Simulation summary

Q: What does HSE06+BSE give for CsMgIrCl$_6$ (No. 149)?
A: The E$_X$ (lowest bright state) is 3.120 eV.